Calculated properties

Crystal, Space group, System, Functional, Remark, Seebeck coefficient α for a doping density of 1e+18/cm³ at 900 K [uV/K], Seebeck coefficient α for a doping density of 1e+19/cm³ at 900 K [uV/K], Seebeck coefficient α for a doping density of 1e+20/cm³ at 900 K [uV/K], Seebeck coefficient α for a doping density of 1e+21/cm³ at 900 K [uV/K]
ordered Hg0.5Cd0.5S, "Pna2_1, No. 33", p-type conduction, r²SCAN + spin-orbit coupling, "The undoped crystal's own electrons and holes change the coefficient by 10 μV/K or more up to 10¹⁹ per cm³ at 900 K, and the second set's often at heavier doping and lower temperature too. Those values hang on the gap, and on giving electrons and holes the same relaxation time. r2SCAN usually makes a gap too narrow. HSE06 gives these bands a gap of 1.33 eV", 129, 507, 324, 143
BaTe2, "Pnma, No. 62", p-type conduction, r²SCAN + spin-orbit coupling, "The undoped crystal's own electrons and holes change the coefficient by 10 μV/K or more up to 10¹⁸ per cm³ at 600 K and up to 10¹⁹ at 900 K, and the second set's often at heavier doping and lower temperature too. Those values, of which some even have their sign reversed, hang on the gap, and on giving electrons and holes the same relaxation time. r2SCAN usually makes a gap too narrow. HSE06 gives these bands a gap of 0.76 eV", -96, 133, 288, 112